First-principles data

* Ca$_{2}$MgZn$_{4}$Si$_{3}$ [No. 115]: r²SCAN E above hull 43 meV atom⁻¹, cohesive energy of the solid 2.91 eV/atom, density of states at the Fermi level 0.19 per eV per atom, unenhanced Sommerfeld coefficient γ 4.6 mJ/(mol K²), mass per unit volume 4.06 g/cm³